First-principles data

r2SCAN+rVV10 predicts that PbAu2Cl8 in I422 has a zz component of the Pb electric-field-gradient tensor in its principal axis system of 6.32 ×10²¹ V/m², an EFG asymmetry parameter η at the Pb site of 0.00, a zz component of the Cl electric-field-gradient tensor in its principal axis system of 27.6 ×10²¹ V/m², an EFG asymmetry parameter η at the Cl site of 0.29, an absolute value of the nuclear quadrupole coupling constant of chlorine of 54.5 MHz and a position of the highest-frequency peak in the chlorine NQR spectrum of 27.6 MHz.
DFT-r2SCAN predicts that PdBaCsO3 in C2/m, monoclinic has an effective electron mass in the b direction of 2.4 m_0 and an electron effective mass along the c axis of 3.7 m_0.
DFT-PBEsol predicts that Ge5Sn in Cmmm, orthorhombic has a mean atomic volume of 19.8 Å³/atom.
DFT-r2SCAN gives EuZn2Sn2 in P4/nmm an average net Bader charge per Eu atom of 1.33 e, an average net Bader charge per Zn atom of -0.10 e and an average net Bader charge per Sn atom of -0.56 e.
r2SCAN+rVV10 gives Rb4SiTe4 in P42/nmc, tetragonal a per-axis rms displacement of Rb atoms from equilibrium at 298 K of 0.183 Å, a per-axis rms displacement of Si atoms from equilibrium at 298 K of 0.140 Å and a per-axis rms displacement of Te atoms from equilibrium at 298 K of 0.167 Å.
DFT-r2SCAN gives Tm2S3 in P63/mcm, hexagonal a density of 5.34 g/cc and a ΔE vs. competing phases of 114 meV per atom. When Tm2S3 (phase not stated) is measured, the density is 6.27 g/cm³ (pycnometry).
r2SCAN+rVV10 gives C6H4AgN5 in P-1, triclinic a zz component of the Ag electric-field-gradient tensor in its principal axis system of 10.4 ×10²¹ V/m² and an EFG asymmetry parameter η at the Ag site of 0.66.
DFT-r2SCAN predicts that BeLi2GeSe4 in I-4, tetragonal has a B/G ratio of 1.97, a longitudinal sound velocity v_L of 4.24 km s⁻¹, a sound velocity v_T (shear mode) of 2.33 km s⁻¹, an average sound velocity of 2.60 km s⁻¹, a Θ_D of 277 K and a κ_L,min of 0.64 W m-1 K-1.
DFT-r2SCAN predicts that amorphous Si0.82Al0.18OxNy (N/(N+O) = 0.73) (remark: a learned potential made the glass) has a dielectric constant κ (static) of 7.692.
DFT-r2SCAN predicts that KCuH3 in I4/mmm has a Debye characteristic temperature from elastic data of 271.7 K.
DFT-HSE06 predicts that C15H11NO4S in P-1, triclinic has a theoretical bandgap energy of 3.56 eV.
r2SCAN+rVV10 predicts that amorphous Si–C (60 at.% Si and 40 at.% C, ρ = 2.644 g/cm³) (remark: a learned potential made the glass) has a Cahill-Pohl minimum thermal conductivity at 300 K of 1.5 W m-1 K-1, a κ_min (Cahill-Pohl, high-T limit) of 2.1 W m-1 K-1, a compressional wave velocity of 9.41 km s⁻¹ and a v_T of 5.94 km s⁻¹.
DFT-r2SCAN gives CrTl3Na3O8 in R-3m, rhombohedral a minimum chromium–oxygen bond distance d_min of 1.95 Å, a minimum thallium–oxygen bond distance d_min of 2.26 Å and a minimum sodium–oxygen bond distance d_min of 2.41 Å.
r2SCAN+rVV10 gives amorphous Ta0.74Zr0.21Si0.05O2.37 (remark: a learned potential made the glass) a Cahill-Pohl minimum thermal conductivity at 300 K of 0.77 W m-1 K-1, a κ_min (Cahill-Pohl, high-T limit) of 0.83 W m-1 K-1, a compressional wave velocity of 4.09 km s⁻¹ and a v_T of 2.24 km s⁻¹.
DFT-r2SCAN gives La3RhCu2In3 in P-62m a second-order elastic constant C11 of 88.2 GPa, a second-order elastic constant C12 of 45.4 GPa, a second-order elastic constant C13 of 70.2 GPa, a second-order elastic constant C33 of 94.4 GPa and a second-order elastic constant C44 of 36.6 GPa.
DFT-r2SCAN gives Sc2S2Te in Immm, orthorhombic a mean atomic volume of 25.2 Å³/atom.
DFT-r2SCAN predicts that Ta3La2O8S2 in Pnnm, orthorhombic (T/K = 600) has a cubic anharmonic force as a percentage of the harmonic force at classical thermal displacements of 21, a four-phonon scattering as a percentage of all scattering of heat-carrying phonons of 7 and a percentage of κ_lat carried by phonon coherences of 28.
DFT-r2SCAN predicts that MnCrVTi in P4mm, tetragonal has an ω_p of 4.34 eV, a Fermi-surface rms average of v_F of 3.43 ×10⁵ m/s, a ρ_0 × λ of 9.88 ×10⁻¹⁶ Ω m², a minimum unscreened plasma frequency of 3.63 eV, a Drude plasma energy (maximum over directions) of 4.66 eV and an electrical resistivity times electron mean free path (ρ·λ) for transport along the best axis of 8.37 ×10⁻¹⁶ Ω m².
DFT-r2SCAN gives ordered SrPtGa0.5Al0.5 in Ibam, orthorhombic a reflectance at a wavelength of 450 nm of 53 %, a reflectance at a wavelength of 550 nm of 55 %, a reflectance at a wavelength of 633 nm of 60 % and a reflectance at a wavelength of 650 nm of 60 %.
r2SCAN+rVV10 predicts that MgSiF6 in R-3, rhombohedral has a formation enthalpy of -3.65 eV atom⁻¹.
DFT-r2SCAN predicts that CsBeAsO4 in Pna21 has a G of 31.1 GPa, a Young's modulus E of 78.7 GPa, a Poisson's ratio of 0.27, a density of 4.34 g/cc, a modulus of hydrostatic compression of 54.9 GPa and a universal elastic anisotropy (A_U) of 0.88.
r2SCAN+rVV10 predicts that P4N4Cl8 (K form) has a theoretical bandgap energy of 4.40 eV.
BEEF-vdW gives neutral Sc on the Se site (ScSe) (5-fold site) in Sc3Y3MgSe8 in R-3m, rhombohedral (30-atom supercell, elemental reference states) (remark: doubtful: it includes the strain energy of another functional's geometry) an E_f of 3.66 eV.
WC gives a nanosheet of Sn5CdO6 (biaxial in-plane strain ε = +1.6%) (remark: doubtful) a conduction band minimum below the vacuum level of 2.99 eV.